Computed values

1. TaN(10-11) [P-6m2]/rhombohedral SnSb2Te4(0001): r²SCAN+rVV10 with HSE06 band edges (remark: this method failed a lab check: a barrier's change between two metals on one substrate) Schottky barrier height for electrons -0.26 eV, Schottky barrier height for holes 0.48 eV
2. monoclinic CuAl(11-2)/tetragonal AgInS2(101): r²SCAN+rVV10 with HSE06 band edges (remark: this method failed a lab check: a barrier's change between two metals on one substrate) Schottky barrier height for electrons 0.12 eV, Schottky barrier height for holes 1.33 eV
3. monoclinic TaAs2(100)/rhombohedral SrUO4(01-12): r²SCAN+rVV10 with HSE06 band edges (remark: this method failed a lab check: a barrier's change between two metals on one substrate) Schottky barrier height for electrons 0.53 eV, Schottky barrier height for holes 2.83 eV
4. TiC(100)/antimonene monolayer junction: r²SCAN+rVV10 with HSE06 band edges (remark: this method failed a lab check: a barrier's change between two contacts, against spectra) Schottky barrier height for electrons 0.840 eV, Schottky barrier height for holes 0.629 eV
5. interface between ScNiGa2 and c-BN(001): r²SCAN with HSE06 band edges (remark: this method failed its lab check) Schottky barrier height for electrons 3.69 eV, Schottky barrier height for holes 2.09 eV
6. interface between AuPb2 and β-Ga2O3(010): r²SCAN with HSE06 band edges (remark: this method failed its lab check) Schottky barrier height for electrons 0.73 eV, Schottky barrier height for holes 3.45 eV
7. B2 SmRh(110)/cubic ZnFe2O4(110): r²SCAN+rVV10 with HSE06 band edges (remark: this method failed a lab check: a barrier's change between two metals on one substrate; 4f levels left out) Schottky barrier height for electrons 0.86 eV, Schottky barrier height for holes 2.03 eV
8. Fm-3m Au(100) on Ia-3 Dy2O3(110): r²SCAN+rVV10 with HSE06 band edges (remark: this method failed a lab check: a barrier's change between two metals on one substrate; 4f levels left out) Schottky barrier height for electrons 3.05 eV, Schottky barrier height for holes 2.44 eV